Simulation summary

When NaLi2Y3S6 in C2/m, no. 12 is calculated with GGA-PBEsol, the formation energy from the elements is -1.91 eV per atom. When Ba2EuReO6 in Fm-3m is calculated with r²SCAN, the formation energy from the elements is -2.76 eV per atom. We ran GGA-PBEsol on CaHfSb in P4/nmm, no. 129 and found that its formation energy from the elements is -0.72 eV per atom. We ran GGA-PBEsol on Ta2CuGa3 in P63/mmc and found that its formation energy from the elements is -0.27 eV per atom. When MoRh4 in I4/m is calculated with r²SCAN, the formation energy from the elements is -0.14 eV per atom. When Th2HfTe6 in R-3, no. 148 is calculated with r²SCAN+D4, the formation energy from the elements is -1.22 eV per atom. When SrTeO3 in P2_1/c, no. 14 is calculated with r²SCAN, the formation energy from the elements is -2.11 eV per atom. We ran r²SCAN+U on La4CoO8 in Cmmm, no. 65 and found that its formation energy from the elements is -3.11 eV per atom.